Calculated properties

Calculations on Ba<sub>6</sub>Zn<sub>6</sub>ZrS<sub>14</sub> (I4/mcm) with r2SCAN+rVV10 yield a first-neighbor distance r(Zn–S) of 2.28 angstrom, a first-neighbor distance r(Zr–S) of 2.46 angstrom and a first-neighbor distance r(Ba–S) of 3.13 angstrom. With r2SCAN+U, we obtain for NiTi2O2(PO4)2 (P21/c) a first-neighbor distance r(P–O) of 1.53 angstrom, a first-neighbor distance r(Ti–O) of 1.75 angstrom and a first-neighbor distance r(Ni–O) of 2.04 angstrom. Calculations on Ti3Se5 (P-1) with r²SCAN yield a first-neighbor distance r(Ti–Se) of 2.49 angstrom. Calculations on Mg<sub>2</sub>Ti<sub>3</sub>VS<sub>8</sub> (Cm) with r²SCAN yield a first-neighbor distance r(Mg–S) of 2.39 angstrom, a first-neighbor distance r(Ti–S) of 2.43 angstrom and a first-neighbor distance r(V–S) of 2.48 angstrom. With r²SCAN, we obtain for Nb3Pd (Cmmm) a first-neighbor distance r(Nb–Pd) of 2.77 angstrom and a d<sub>NN</sub>(Nb–Nb) of 2.79 angstrom. With r²SCAN, we obtain for Sr<sub>3</sub>Sn<sub>2</sub>O<sub>7</sub> (I4/mmm) a first-neighbor distance r(Sn–O) of 2.03 angstrom and a first-neighbor distance r(Sr–O) of 2.41 angstrom. Calculations on Y<sub>3</sub>CrSe<sub>6</sub> (Pnnm) with r²SCAN yield a first-neighbor distance r(Cr–Se) of 2.48 angstrom and a first-neighbor distance r(Y–Se) of 2.84 angstrom. With r²SCAN, we obtain for Li<sub>5</sub>V<sub>2</sub>N<sub>5</sub> (C2/m) a first-neighbor distance r(V–N) of 1.69 angstrom and a first-neighbor distance r(Li–N) of 2.05 angstrom. Calculations on PdTeI (P4<sub>2</sub>/mmc) with r2SCAN+rVV10 yield a first-neighbor distance r(Pd–Te) of 2.61 angstrom and a first-neighbor distance r(Pd–I) of 2.74 angstrom. Calculations on KTP-type RbSnO(AsO<sub>4</sub>) with r²SCAN yield a first-neighbor distance r(As–O) of 1.68 angstrom, a first-neighbor distance r(Sn–O) of 1.98 angstrom and a first-neighbor distance r(Rb–O) of 2.83 angstrom. With r²SCAN, we obtain for Li2CdGeO4 (Pmn21) a first-neighbor distance r(Ge–O) of 1.76 angstrom, a first-neighbor distance r(Li–O) of 1.94 angstrom and a first-neighbor distance r(Cd–O) of 2.17 angstrom. With r²SCAN, we obtain for Eu<sub>3</sub>AuO<sub>6</sub> (P-1) a first-neighbor distance r(Au–O) of 1.99 angstrom and a first-neighbor distance r(Eu–O) of 2.25 angstrom. With r2SCAN+rVV10, we obtain for AmSe<sub>2</sub>Br<sub>2</sub> (C2/m) a d<sub>NN</sub>(Se–Se) of 2.35 angstrom and a first-neighbor distance r(Am–Br) of 2.95 angstrom. Calculations on La<sub>4</sub>Te<sub>3</sub>S<sub>4</sub> (C2/m) with r2SCAN+rVV10 yield a d<sub>NN</sub>(Te–Te) of 2.81 angstrom, a first-neighbor distance r(La–S) of 2.83 angstrom and a first-neighbor distance r(La–Te) of 3.25 angstrom. With r²SCAN, we obtain for Nb<sub>3</sub>CrRu<sub>2</sub> (P4/mmm) a first-neighbor distance r(Nb–Cr) of 2.66 angstrom and a first-neighbor distance r(Nb–Ru) of 2.71 angstrom. With r2SCAN+rVV10, we obtain for C<sub>11</sub>H<sub>13</sub>FN<sub>2</sub>O<sub>5</sub> (P-1) a first-neighbor distance r(C–N) of 1.37 angstrom. Calculations on Zr2Co3Ga4 (Fmmm) with r²SCAN yield a first-neighbor distance r(Co–Ga) of 2.44 angstrom and a first-neighbor distance r(Zr–Co) of 2.92 angstrom. With r²SCAN, we obtain for Ta3InC2 (P63/mmc) a first-neighbor distance r(Ta–C) of 2.19 angstrom and a first-neighbor distance r(Ta–In) of 3.02 angstrom. Calculations on EuAu<sub>2</sub>Al<sub>2</sub> (P4/nmm) with r²SCAN yield a first-neighbor distance r(Au–Al) of 2.53 angstrom and a first-neighbor distance r(Eu–Au) of 3.38 angstrom. With r²SCAN, we obtain for Ba<sub>6</sub>AuSn<sub>2</sub> (P2<sub>1</sub>/c) a first-neighbor distance r(Ba–Au) of 3.21 angstrom and a first-neighbor distance r(Ba–Sn) of 3.55 angstrom. With r2SCAN+rVV10, we obtain for C<sub>12</sub>H<sub>28</sub>O<sub>4</sub>P<sub>2</sub>Se<sub>4</sub> (P-1) a first-neighbor distance r(C–H) of 1.09 angstrom, a first-neighbor distance r(C–O) of 1.47 angstrom, a first-neighbor distance r(P–O) of 1.57 angstrom and a first-neighbor distance r(P–Se) of 2.08 angstrom. Calculations on SrLuCuS<sub>3</sub> (Cmcm) with r²SCAN yield a first-neighbor distance r(Cu–S) of 2.31 angstrom, a first-neighbor distance r(Lu–S) of 2.68 angstrom and a first-neighbor distance r(Sr–S) of 2.98 angstrom. With r2SCAN+rVV10, we obtain for La<sub>4</sub>ZnSe<sub>3</sub> (I4/mmm) a first-neighbor distance r(La–Se) of 3.03 angstrom and a first-neighbor distance r(La–Zn) of 3.06 angstrom. Calculations on NbFe<sub>4</sub>Si<sub>2</sub> (P4<sub>2</sub>/mnm) with r²SCAN yield a first-neighbor distance r(Fe–Si) of 2.34 angstrom and a first-neighbor distance r(Nb–Si) of 2.79 angstrom. Calculations on CsFeCrCl<sub>6</sub> (C2) with r2SCAN+U+rVV10 yield a first-neighbor distance r(Cr–Cl) of 2.35 angstrom, a first-neighbor distance r(Fe–Cl) of 2.47 angstrom and a first-neighbor distance r(Cs–Cl) of 3.41 angstrom. With r²SCAN, we obtain for Na<sub>2</sub>LiAlAs<sub>2</sub> (Ibam) a first-neighbor distance r(Al–As) of 2.50 angstrom, a first-neighbor distance r(Li–As) of 2.64 angstrom and a first-neighbor distance r(Na–As) of 3.00 angstrom. With r2SCAN+rVV10, we obtain for NaU2Se6 (Immm) a d<sub>NN</sub>(Se–Se) of 2.71 angstrom, a first-neighbor distance r(U–Se) of 2.88 angstrom and a first-neighbor distance r(Na–Se) of 3.13 angstrom. With r²SCAN, we obtain for Ba<sub>4</sub>GaSb (Pnma) a first-neighbor distance r(Ba–Ga) of 3.35 angstrom and a first-neighbor distance r(Ba–Sb) of 3.44 angstrom. Calculations on EuPS<sub>3</sub> (P2<sub>1</sub>/c) with r²SCAN yield a first-neighbor distance r(P–S) of 2.02 angstrom and a first-neighbor distance r(Eu–S) of 3.01 angstrom. With r2SCAN+rVV10, we obtain for La<sub>2</sub>YZrO (P4/mmm) a first-neighbor distance r(Y–O) of 2.29 angstrom, a first-neighbor distance r(La–O) of 2.61 angstrom and a first-neighbor distance r(La–Zr) of 3.47 angstrom. Calculations on B2 nickel monoaluminide with r²SCAN yield a first-neighbor distance r(Ni–Al) of 2.48 angstrom. Calculations on CsK2CoO2 (I4/mmm) with r²SCAN yield a first-neighbor distance r(Co–O) of 1.74 angstrom, a first-neighbor distance r(K–O) of 2.72 angstrom and a first-neighbor distance r(Cs–O) of 3.13 angstrom.